SevenNet-0 (machine-learned potential) gives CaO6SrTi2 [I4mm] a unit-cell volume (20 atoms) of 245.6 Å³.
rVV10 gives GeSbTe3 [R3m] a unit-cell volume (hexagonal axes) of 477.1 Å³, a number of atoms in the cell of 15 and a volume per atom of 31.81 Å³.
PET-MAD-S 1.6 (machine-learned potential) predicts that Ni2OSe [Fmmm] has a unit-cell volume (32 atoms) of 437.7 Å³.
r²SCAN gives CNNbV [C2/m] a unit-cell volume (16 atoms) of 161.1 Å³ and a volume per atom of 10.07 Å³.